First-principles data

[r2SCAN meta-GGA] Cd2SeTe (P-4m2), +2% uniaxial strain along [100] (remark: without LO-TO splitting): maximum zone-center phonon frequency (no LO-TO splitting) = 165 cm⁻¹
[r²SCAN+rVV10 with HSE06 band edges] BaYCuTe3 (Cmcm), H interstitial defect: E_ZPL (hole capture, initial charge 0) = 0.66 eV, relaxation energy for hole capture in charge state 0 = 0.57 eV